First-principles data

crystal, space group, system, theory, remark, result
Bi1 Mn1 O6 Sb1 Sr1, Pc, -, r2SCAN+U, -, mean atomic volume 13 Å^3/atom
CuC2O2N2H10Cl2, P-1, -, r2SCAN+rVV10, -, mean net atomic charge of N from Bader analysis -0.59 e; mean net atomic charge of H from Bader analysis 0.21 e; mean net atomic charge of Cu from Bader analysis 1.05 e; mean net atomic charge of C from Bader analysis 0.40 e; mean net atomic charge of O from Bader analysis -0.75 e; mean net atomic charge of Cl from Bader analysis -0.65 e
Si-I, -, (P_{Si}–Sb_{Si}) defect complex, HSE06, -, "Eb (P_{Si}^• + Sb_{Si}^• -> (P_{Si}-Sb_{Si})^••, energy cost of separating the pair) -0.58 eV; Eb (P_{Si}^• + Sb_{Si}^• + e⁻ -> (P_{Si}-Sb_{Si})^•, energy cost of separating the pair) -0.17 eV; Eb (P_{Si}^• + Sb_{Si}^• + 2 e⁻ -> (P_{Si}-Sb_{Si})^×, energy cost of separating the pair) 0.21 eV"
CdO, F-43m, "(110) surface, ending in CdO over CdO", r2SCAN, -, "Cd surface-atom displacement along the outward normal, referenced to the slab center -0.23 Å; O surface-atom displacement along the outward normal, referenced to the slab center 0.01 Å"
(11-20) Cr1 Cu1 O2 surface, P63/mmc, "terminated by Cr1 Cu1 O2 over Cr1 Cu1 O2, from the bulk band edges", r2SCAN+U, -, surface electron affinity 2.6 eV
C16H8Ag2F6N2O4, C2/c, -, r2SCAN+rVV10, -, rigidity modulus 6.0 GPa; Young's modulus E 16.2 GPa; Poisson's ratio 0.35; mass density 2.53 g/cc; bulk modulus B 16.8 GPa; universal anisotropy 2.0
"Au/GaAs junction, Au(001) on GaAs(001), with Al_Ga at the interface", -, 1.56×10¹⁴/cm², r2SCAN, an idealized interface; this method failed its lab check on Si and Ge, ΦBn 0.63 eV; p-type Schottky barrier height 0.33 eV
Sb1 Sc1 Te1, I4/mmm, -, r2SCAN+rVV10, -, "plasma frequency 3.40 eV; vF,rms 9.61 ×10⁵ m/s; ρλ 48.0 ×10⁻¹⁶ Ω m²; ħω_p,min 0.70 eV; max. plasma freq. 4.13 eV; resistivity × MFP along the best axis 33.2 ×10⁻¹⁶ Ω m²"
In3 Ni12 W1, P4/mmm, -, r2SCAN, -, W 5d electron count per atom (filled states) 5.0; W 5d-band center vs. EF (occupied states) -4.04 eV; Ni 3d electron count per atom (filled states) 8.9; Ni 3d-band center vs. EF (occupied states) -1.95 eV; In 5s electron count per atom (filled states) 1.3; In 5s-band center vs. EF (occupied states) -6.76 eV
(110) beta-Mg2Si surface, -, terminated by Mg2Si over Mg2Si, r2SCAN, -, "Mg surface-atom displacement along the outward normal, referenced to the slab center -0.10 Å; Si surface-atom displacement along the outward normal, referenced to the slab center 0.01 Å"
ZnIn2TiO6, R3, -1.5% uniaxial strain along [0001], r2SCAN, -, elastic strain energy 1.239 meV/atom; applied uniaxial stress (σ > 0 for tension) -2.342 GPa
K3WO4F, P-43m, -, PET-OMat-S (machine-learned potential), without LO-TO splitting, highest Γ-point phonon frequency 879 cm⁻¹
film of tetragonal HgCdTe2 (100) [zincblende (110)] on tetragonal Zr3GeO8 (101), -, -, r2SCAN+rVV10, -, ideal work of separation (W_sep) 0.63 J m-2; closest atomic contact across the interface 2.22 Å; interface dipole Δ 0.54 eV
Mg4Te3S, Pmn21, F on S's site, r2SCAN+rVV10 with HSE06 band edges, -, ZPL (h⁺ capture at q = 0) 2.23 eV; relaxation energy for hole capture in charge state 0 0.95 eV; emission maximum assuming radiative hole capture by a center of charge 0 1.28 eV; emission bandwidth at 300 K for hole capture by a center of charge 0 0.54 eV
Nd1 S6 Tm3, P21/m, for T = 300 K, r2SCAN, -, cutoff frequency for 50% of the phonon heat transport in 100 nm grains 58 cm⁻¹; cutoff frequency for 90% of the phonon heat transport in 100 nm grains 114 cm⁻¹
CaIr2P2, P3221, "(10-11) surface, ending in P over Ir, from the bulk band edges", r2SCAN, -, surface electron affinity 4.2 eV
F6 Sr1 Zr1, Cmme, -, HSE06, -, clamped-ion dielectric permittivity ε(∞) 2.31; refractive index 1.52; optical birefringence 0.010; sub-gap reflectivity R 0.042; electronic polarisability 7.99 Å³ per formula unit
Fm-3m NiSi2(110) on P42/mnm TiO2(100), -, -, r2SCAN+rVV10, -, closest atomic contact across the interface 1.69 Å; interface dipole Δ -0.75 eV
H6 Rh1 Sc1, R-3m, -, HSE06, -, calculated band-gap energy 0.7 eV
Be3 Mg1 Se4, P-43m, (001) in-plane biaxial strain of +3%, WC, -, calculated band-gap energy 2.4 eV
CdHgZn4Se2Te4, P2, -, PET-OMat-S (machine-learned potential), -, ΔHf -0.3 eV/atom
In4 Sn3, P21/m, -, r2SCAN, -, shortest In–In distance 3.02 Å; minimum In–Sn interatomic distance 3.02 Å; shortest Sn–Sn distance 3.02 Å
Sc4Co3Al16, P4/mmm, -, "r2SCAN, harmonic", -, "maximum phonon wavenumber at the r2SCAN level 430 cm⁻¹; lowest r2SCAN vibrational frequency among modes that double the unit cell (negative for an imaginary mode) 58 cm⁻¹; ω_upper/ω_lower of the lowest phonon gap (r2SCAN, 1 if none) 1; volumetric heat capacity at 298 K in the harmonic approximation (r2SCAN) 2.235 MJ/(m³·K)"
Ag4 Al7 Zn1, P-3m1, -, r2SCAN, -, "width of the hyperbolic frequency range 0.00 eV; mean ε2 over 800–2500 nm (interband only, no Drude term) 82"
Ba1 Sr2, Immm, -, r2SCAN, -, "relative change in magnetic moment per unit volumetric strain, (dM/M)/(dV/V) 0.55; bulk modulus B 10.3 GPa"
Al2 Au2 In1, P63/mmc, -, r2SCAN, -, unscreened Drude plasma frequency ħω_p 6.48 eV; minimum unscreened ħω_p over polarizations 5.50 eV; lowest plasmon energy ħω_pl 8.98 eV; quasi-static Q_LSPR (−ε1/ε2) at 633 nm 0.34; opaque-surface solar absorptance α_sol 28 %; visible light transmittance of a 10 nm film 24 %
Ba3 O1 S2, P-3m1, -, OFR2, -, ΔHf -2.3 eV/atom
Sr3Ge2O7, I4/mmm, at 600 K, r2SCAN, -, a-axis phonon thermal conductivity κph 4.6 W/(m K); lattice contribution to the b-axis thermal conductivity 4.6 W/(m K); lattice thermal conductivity κl in the c direction 2.9 W/(m K)
PdSnTe4, P2/m, -, r2SCAN+rVV10, -, Pd 4d PDOS at EF (states/eV/Pd atom) 0.32; Sn 5s PDOS at EF (states/eV/Sn atom) 0.13; Sn 5p PDOS at EF (states/eV/Sn atom) 0.13; Te 5s PDOS at EF (states/eV/Te atom) 0.027; Te 5p PDOS at EF (states/eV/Te atom) 0.44
Ag1 Au2 Ni3 Pb2, Amm2, -, PBEsol, -, mean atomic volume 18 Å^3/atom
Ge2 P1 S3 Sc6, C2/m, "S_{Ge}^×, 36-atom supercell, referenced to the pure elements", HSE06, doubtful: it includes the strain energy of another functional's geometry, defect formation enthalpy ΔHf -2.3 eV
Ag2 Ni1 Pd9, P4/mmm, -, PBEsol+DMFT, -, maximum PM-phase persistent d-shell moment 0.861 μB; maximum short-time (τ = 0) d-shell moment 1.052 μB